Simulation summary

When Rh2Te2IBr (space group Cm) is calculated with r²SCAN+rVV10, the hull distance is 9 meV/atom, the E_coh per atom is 3.74 eV atom⁻¹, the density is 6.96 g/cc and the formation enthalpy with spin-orbit coupling is -0.462 eV atom⁻¹.

We ran GGA-PBEsol on AgAlTeSe (space group I212121) and found that its reciprocal of the direction-averaged inverse hole effective mass is 0.239 m_0, its G_VRH is 16.60 GPa, its Hill-averaged Young's modulus is 45.21 GPa, its highest Gamma-point phonon wavenumber of the calculated cell is 364.9 cm-1, its E_mix (ref. AgAlSe2 and AgAlTe2, both P-4m2) is 7.837 meV/atom and its Poisson's ratio (Hill) is 0.362.

We ran r²SCAN on Cu2TiGa (space group Fm-3m) and found that its imaginary dielectric function ε_2 (interband only) at 3 eV is 10 and its imaginary dielectric function ε_2 (interband only) at 5 eV is 9.5.

We ran r²SCAN+rVV10 on Eu3Ga2As4 (space group C2/c) and found that its electronic DOS at the Fermi energy is 0.069 per eV per atom.

When SrPd2Al(11-20) (space group R-3m) (8.7 Å film) is calculated with optB88-vdW, the density of states N(E) averaged over approximately E_F ± 0.2 eV is 0.512 states/eV per atom.

When Al4(PO4)3(OH)3 (space group C2/c) is calculated with r²SCAN, the calculated smallest direct band-gap energy E_g,dir is 6.62 eV.

When C14H14AgClN4O6 (space group C2/c) is calculated with r²SCAN+rVV10, the stiffness matrix element C11 is 24.8 GPa, the stiffness matrix element C12 is 16.1 GPa, the stiffness matrix element C13 is 21.1 GPa, the stiffness matrix element C22 is 43.7 GPa, the stiffness matrix element C23 is 17.8 GPa and the stiffness matrix element C33 is 93.0 GPa.

We ran GGA-PBEsol on Cd3Mg2Se3Te2 (space group R3m) (at 4 GPa) and found that its calculated band-gap energy is 0.00 eV.

We ran r²SCAN+rVV10 on BaTl8(11-2) (space group I4/mmm) and found that its E_vac − E_F is 3.43 eV.

When a native O interstitial in Al4SiO8 (space group C2/m) (in the growth that favours it most) is calculated with r²SCAN with HSE06 band edges, the defect formation energy ΔH_D,q (q = +2, E_F = E_V) is 3.26 eV, the defect formation energy ΔH_D,q (q = +1, E_F = E_V) is 2.30 eV, the defect formation energy ΔH_D,q (q = 0, E_F = E_V) is 3.43 eV, the defect formation energy ΔH_D,q (q = -1, E_F = E_V) is 6.05 eV and the defect formation energy ΔH_D,q (q = -2, E_F = E_V) is 8.34 eV.

When LaInF6 (space group Fm-3m) is calculated with r²SCAN, the volume is 21.4 Å3/atom.

When Sb2O3 (space group Pmmn) is calculated with HSE06@PBE, the calculated smallest direct gap is 2.046 eV. As measured, Sb2O3 (orthorhombic, Pccn) has an optical gap of 3.3 eV.

We ran HSE on GaAlN2 (space group Pmmn) (+4.5% shear strain between [010] and [001]) and found that its calculated band-gap energy is 3.44 eV.

When TaRh2Pd (space group P4/mmm) is calculated with r²SCAN, the electronic DOS at the Fermi energy is 0.80 per eV per atom.

When HfTi3Mn2 (space group P4/mmm) is calculated with r²SCAN, the electronic DOS at the Fermi energy is 1.25 per eV per atom.

When CsRbWF6 (space group P-31c) is calculated with r²SCAN+U, the electron m* (∥ c) is 35 m_0.

When YNiSn4 (space group Cmmm) is calculated with r²SCAN, the imaginary dielectric function ε_2 (interband only) at 3 eV is 17 and the imaginary dielectric function ε_2 (interband only) at 5 eV is 7.5.

We ran r²SCAN on Fe7Co2 (space group P-3m1) (+1% biaxial strain in the (0001) plane) and found that its magnetization M is 2.44 μ_B/atom.

When C22H32NiO4P2S4 (space group P-1) is calculated with r²SCAN+rVV10, the number of electrons in occupied 3d states per Ni atom is 8.8, the Ni 3d-band center vs. VBM (occupied states) is -0.91 eV, the number of electrons in occupied 1s states per H atom is 0.7, the H 1s-band center vs. VBM (occupied states) is -5.80 eV, the number of electrons in occupied 2p states per C atom is 2.9 and the C 2p-band center vs. VBM (occupied states) is -5.60 eV.

When Li2ZnGeS4 (space group Pna21) is calculated with r²SCAN, the calculated smallest direct band-gap energy E_g,dir is 3.18 eV. In the lab, Li2ZnGeS4 (β, monoclinic, Pc) shows a band gap of 3.49 eV.

When a Ru interstitial in C-type Sc2O3 is calculated with r²SCAN with HSE06 band edges (remark: further charges may be stable), the unpaired-spin count for q = +4 is 2, the unpaired-spin count for q = +3 is 1, the unpaired-spin count for q = +2 is 0.00, the unpaired-spin count for q = +1 is 1 and the unpaired-spin count for q = 0 is 0.00.

When Cl substituting for O (4-fold site) in Na2SiTeO6 (space group R3) (1 in 24) is calculated with r²SCAN, the net μ_spin per cell is 1 μB and the highest spin magnetic moment among all atomic sites is 0.155 μB.

When monoclinic Ba2TiO4(010) deposited on hexagonal MoTe2(0001) is calculated with r²SCAN+rVV10, the ideal work of separation is 0.290 J m⁻², the minimum atom–atom distance between film and substrate is 3.16 Å and the interface dipole barrier is -0.588 eV.

When Mg8ZnIn5 (space group I-4) is calculated with r²SCAN, the C_abs/V of a small sphere in water (400–700 nm) is 6.5 μm²/μm³ and the C_abs/V of a small sphere in water (700–1350 nm) is 1.6 μm²/μm³.

When a sheet of Sn4TeS7 (space group P3m1) (1 layer) is calculated with HSE06+D3, the cleaving energy is 0.20 J m⁻².

We ran r²SCAN on the Co 2p level in fcc Co (reference: CoTe2, in space group 164) and found that its binding energy below the Fermi energy is 778.61 eV, its chemical shift of the core level is 0.55 eV, its initial-state core-level shift is 1.03 eV and its final-state screening contribution to the chemical shift is -0.47 eV.

We ran LDA+SOC on HgZn3Te4 (space group Amm2) and found that its lowest q = 0 optical phonon frequency ν_opt (minus sign if imaginary) is 23.41 cm-1.

We ran r²SCAN on YSc(AsO4)2 (space group I-4m2) (at 600 K) and found that its lattice thermal conductivity (k_L) is 3.8 W/m-K, its phonon thermal conductivity of the isotopically pure crystal is 3.8 W/m-K, its κ_L at 100 nm grain size is 3.2 W/m-K, its phonon thermal diffusivity D_ph is 1.2 mm²/s, its ρc_v is 3.04 MJ/(m³ K) and its heat-capacity-weighted relative anharmonic linewidth (% of phonon frequency) is 4.2.

When C14H12O2Se (space group C2/c) is calculated with r²SCAN+rVV10, the stiffness matrix element C11 is 24.5 GPa, the stiffness matrix element C12 is 15.7 GPa, the stiffness matrix element C13 is 8.1 GPa, the stiffness matrix element C22 is 18.9 GPa, the stiffness matrix element C23 is 4.8 GPa and the stiffness matrix element C33 is 27.7 GPa.

When Sc4CoNi2Zn (space group R-3m) is calculated with r²SCAN, the formation energy per atom is -0.40 eV atom⁻¹.

We ran r²SCAN on Hg3WN4 (space group I-42m) (+1% uniaxial strain along [001]) and found that its volume is 16.2 Å3/atom.

When Tl2C2O4 (space group P21/c) is calculated with r²SCAN, the dimensionless Fröhlich coupling strength for electrons is 6.11, the Fröhlich coupling constant α for holes is 6.07 and the average longitudinal optical (LO) phonon energy is 25 meV.